DFT results

Pd8AuGa2 (C2/m)
functional: DFT-r2SCAN
electric field gradient V_zz at Ga: 3.46 ×10²¹ V/m²
(V_xx − V_yy)/V_zz at the Ga site: 0.79
size of the Ga NMR quadrupolar coupling C_Q: 14.3 MHz
maximum gallium nuclear quadrupole resonance (NQR) frequency: 7.86 MHz